Computed values

Fe$_{11}$Si$_{5}$ (space group #221)
functional: r²SCAN
volume of the conventional unit cell: 169.6 Å³
number of formula units Z: 1
volume per atom: 10.60 Å³

AgInSe2 (space group R-3m)
functional: PBEsol
conventional cell volume (hexagonal axes, Z = 3): 260.5 Å³

BaTiP$_{2}$O$_{8}$ (space group #164)
functional: r²SCAN+D3(BJ)
volume of the conventional unit cell: 167.1 Å³
number of formula units Z: 1

Zn$_{2}$TiO$_{4}$ (space group #74)
functional: SevenNet-l3i5+D3(BJ) (machine-learned potential)
unit-cell volume: 307.8 Å³
number of atoms in the cell: 28